DFT results

Calculations on non-crystalline W₀.₅₈Ta₀.₀₅B₀.₃₇ with r2SCAN (remark: a learned potential made the glass) yield a lattice vibrational entropy at 300 K of 3.18 k_B per atom and an E_ZPE of 54.6 meV per atom.
With r2SCAN+rVV10, we obtain for amorphous Pb29Zn17La10Te44 oxide (remark: a learned potential made the glass) a lattice vibrational entropy at 300 K of 3.39 k_B per atom and an E_ZPE of 53.8 meV per atom.